First-principles data

Crystal & Space group & Theory & Remark & Result \\
\hline
orthorhombic Zn2Ga8Al3 & Cmmm, #65 & r²SCAN & - & average Bader volume of Zn 16.1 Å^3; average Bader volume of Ga 20.4 Å^3; average Bader volume of Al 13.2 Å^3 \\
amorphous Hf0.62Si0.38O0.98N0.68 & - & r2SCAN+rVV10 & a learned potential made the glass & ρ 7.44 g/cm3 \\
monoclinic GdAtBr2 & C2/m, #12 & r2SCAN+rVV10 shifted to the HSE06 gap & - & n(0) 1.94; clamped-ion dielectric permittivity ε(∞) 3.77; 589 nm refractive index 2.00; long-wavelength birefringence 0.088; Δn at 589 nm 0.105; Abbe number (ν_d) 24 \\
cubic TiFe2Rh & F-43m, #216 & r²SCAN & - & saturation magnetisation μ_0M_s 1.07 T; spin polarization P at the Fermi energy 42 % \\